Simulation summary

half-Heusler BiHoNi; LDA+U (remark: doubtful: the cells may be in different spin or electronic states, so their differences needn't come from the stated change); volume of the conventional unit cell: 262.1 Å³; number of formula units Z: 4
HfO₈Si₂Zr [P2, No. 3]; GGA-PBEsol; volume of the conventional unit cell: 119.2 Å³; number of formula units Z: 1; volume per atom: 9.931 Å³
AsCaSiZn₂ [I4mm, No. 107]; HSE; volume of the conventional unit cell: 194.5 Å³; number of atoms in the cell: 10
AsBiScY [R3m, No. 160]; PET-OMat-S (machine-learned potential); volume of the conventional unit cell (hexagonal axes, Z = 3): 311.3 Å³
Co₆FeMn [P4/mmm, No. 123]; LDA; volume of the conventional unit cell: 78.04 Å³; number of formula units Z: 1
NbCoNiAl [F-43m]; GGA-PBEsol; volume of the conventional unit cell: 206.1 Å³; number of atoms in the cell: 16
NbZn2Ga [P4/mmm]; BEEF-vdW; volume of the conventional unit cell (4 atoms): 62.21 Å³
Cl₂La₂MnN₂ [I4/mmm, No. 139]; GGA-PBEsol; volume of the conventional unit cell: 242.4 Å³; number of formula units Z: 2
O₆SnSr₂Ti [P4/mbm, No. 127]; rigid-ion Morse (force field); volume of the conventional unit cell: 254.5 Å³; number of atoms in the cell: 20
fergusonite lanthanum niobate [C2/c, No. 15]; GGA-PBEsol; volume of the conventional unit cell (24 atoms): 325.9 Å³
Cu24Ti4OsMo3Se32 [I-42m]; r²SCAN; volume of the conventional unit cell: 2813 Å³; number of atoms in the cell: 128
NiPtSn₂Zr₂ [R3m, No. 160]; MACE-MPA-0 (machine-learned potential); volume of the conventional unit cell (hexagonal axes, Z = 3): 370.9 Å³; volume per atom: 20.60 Å³